Computed values

InBN2 in P-4m2 was studied in PET-OMAD-S (machine-learned potential), where its shear modulus (Hill average) equals 117.2 GPa, its Young's modulus (Hill average) equals 297.3 GPa, its elastic constant C11 equals 393.0 GPa, its elastic constant C12 equals 72.47 GPa, its elastic constant C13 equals 147.1 GPa and its elastic constant C33 equals 416.7 GPa. T2-MgAl₂C₂ was studied in DFT-HSE06, where its calculated smallest direct gap equals 3.986 eV. Within Boltzmann equation in PET-MAD, on a structure that the potential relaxed and DFT didn't, La(CN₂)F in Cmcm (temperature: 300) is found to have a mean lattice thermal conductivity at 300 K by the Boltzmann equation in a learned potential of 2.61 W/(m K), a lattice thermal conductivity in its best direction at 300 K by the Boltzmann equation in a learned potential of 2.89 W/(m K), a lattice thermal conductivity in its worst direction at 300 K by the Boltzmann equation in a learned potential of 2.07 W/(m K), a ratio of the best direction's lattice thermal conductivity to the worst's at 300 K by the Boltzmann equation in a learned potential of 1.40, a mean lattice thermal conductivity with one isotope of each element at 300 K by the Boltzmann equation in a learned potential of 2.61 W/(m K) and a mean width of the phonons, as a share of their frequency, at 300 K by the Boltzmann equation in a learned potential of 3.9 %. Within r2SCAN+rVV10, Lu₂NiSn₆ in Cmmm (no spin) is found to have a formation energy of -0.44 eV/atom. Within r2SCAN+rVV10, PbI₂ in Pa3̄ is found to have a formation energy of -0.69 eV/atom. As measured, PbI2 (P-3m1) has a formation enthalpy of -175.48 kJ/mol (298 K). A 2D slab of BN in P6̄m2 (3 layers) was studied in r2SCAN+rVV10, where its cleavage energy equals 0.40 J/m2. Within DFT-r2SCAN, bcc Li (-1.6% biaxial strain in the (001) plane) is found to have a resistivity from phonons at 300 K (in the basal plane) of 10.14 μΩ cm, a resistivity from phonons at 300 K (along c) of 9.488 μΩ cm, an electron-phonon coupling constant λ of 0.437 and an electrons' mean free path at 300 K of 12.72 nm. When unstrained Li (Im-3m) is measured, the resistivity is 8.55 μΩ cm (DC) and the resistivity is 8.55 μΩ cm (273 K, conductivity). When unstrained Li (phase not stated) is measured, the electron–phonon coupling constant is 0.41 (empirical, from tunnelling, Tc and specific heat). Within PET-OMat-S (machine-learned potential), Sc₄Al₃N₇ in C2/m is found to have a shear modulus (Hill average) of 150.2 GPa, a Young's modulus (Hill average) of 362.6 GPa, a Poisson's ratio (Hill average) of 0.207, a longitudinal speed of sound in a polycrystal of 9.917 km/s, a transverse speed of sound in a polycrystal of 6.030 km/s and an elastic Debye temperature of 911.6 K.